First-principles data

At the r²SCAN level, BiFeIO6 [P-31c] shows a CBM effective mass of 3.90 mₑ.
At the GGA-PBEsol level, HgIn2PbI3Cl [P1] (P1 order with 40% unlike pairs) (remark: doubtful) shows a CBM effective mass of 0.32 mₑ.
At the LAK level, Ga2AlPSe3 [Cm] (cell parameters taken from Ga2AlAsSe3) shows a CBM effective mass of 0.17 mₑ.
At the HSE06 with spin-orbit coupling where it matters, over all directions level, In6TeO12 [R-3] shows a CBM effective mass of 0.23 mₑ.
According to r²SCAN, AgBi2S3F [P21/m] has a CBM effective mass of 0.46 mₑ.
At the PBEsol+D3(BJ) level, BaCuAgSnS3Se [P1] shows a CBM effective mass of 0.27 mₑ.
At the LDA level, Bi4P2Se3 [P-3m1] (remark: doubtful: the gap is so narrow that the bands may be inverted) shows a CBM effective mass of 0.11 mₑ.
According to LDA, NaAu3ZrTe4 [P-42m] ((100) biaxial strain, ε = -3.6%) has a CBM effective mass of 0.31 mₑ.
According to HISS, ordered PbMnS1.5Te0.5 [Pm] (remark: not the ground state; doubtful) has a CBM effective mass of 0.50 mₑ.
At the r²SCAN level, LiYMg2S4 [P2/m] shows a CBM effective mass of 0.53 mₑ.
According to r²SCAN, Cu2CdSiS3Te [Cm] has a CBM effective mass of 0.20 mₑ.
According to r²SCAN, MgCd2ZnSO3 [Pm] has a CBM effective mass of 0.21 mₑ.
At the r2SCAN+U+rVV10 level, KCo2PdCl8 [P-1] shows a CBM effective mass of 10.00 mₑ.
At the r2SCAN+U+rVV10 level, CsCrVCl6 [P312] shows a CBM effective mass of 21.00 mₑ.
According to GGA-PBEsol, Lu6TeO12 [R-3] has a CBM effective mass of 0.63 mₑ.
According to r2SCAN+rVV10, NaLi2IBr2 [Cmc21] has a CBM effective mass of 0.38 mₑ.
At the r²SCAN level, Ba2MgO3 [C2/c] shows a CBM effective mass of 1.40 mₑ.
According to r2SCAN+rVV10, Ba2BiCl [R-3m] has a CBM effective mass of 0.42 mₑ.
At the r2SCAN+rVV10 level, Li2AgThCl8 [P-1] shows a CBM effective mass of 9.20 mₑ.
At the r2SCAN+rVV10 level, Ba3P2O2S6 [P-3m1] shows a CBM effective mass of 0.53 mₑ.
At the r²SCAN level, Pb3(AsO4)2 [R-3m] shows a CBM effective mass of 0.67 mₑ.
At the r²SCAN level, NaCu3O2 [Ibam] shows a CBM effective mass of 1.40 mₑ.
According to r²SCAN, Pb6(Te2O6)(TeO3)2Br4 [C2/m] has a CBM effective mass of 0.63 mₑ.
According to LDA, C10H8As3O6V [C2] has a CBM effective mass of 1.04 mₑ.
At the r²SCAN level, ScAgMo2O8 [P-3m1] (remark: doubtful) shows a CBM effective mass of 1.45 mₑ.
According to r²SCAN, Bi2CdTcO6 [R3] has a CBM effective mass of 0.78 mₑ.
At the vdW-DF-C09 level, HfPt2S6 [C2/m] shows a CBM effective mass of 0.87 mₑ.
At the r²SCAN level, Ra2Pt3O8 [C2/m] shows a CBM effective mass of 3.70 mₑ.
According to GGA-PBEsol, NaAgS [F-43m] (remark: doubtful: the gap is so narrow that the bands may be inverted) has a CBM effective mass of 0.06 mₑ.
At the LDA (VWN) level, LiCa2AgCl6 [R3] shows a CBM effective mass of 0.48 mₑ.
At the r2SCAN+rVV10 level, C6H10Br4FeN2 [P21/m] shows a CBM effective mass of 9.10 mₑ.
At the r²SCAN level, Pu2Cl2F3 [C2/m] shows a CBM effective mass of 28.00 mₑ.